First-principles data

With DFT-PBEsol, we obtain for ZrTa3Fe7Co (P3m1) a mass density of 11.85 g cm⁻³, an energy above the lowest-energy combination of other phases of 27 meV atom⁻¹ and a D(EF) of 1.23 per eV per atom.
Calculations on the Pt2B (0001) surface (P-3m1) with vdW-DF-cx yield a workfunction of 5.44 eV.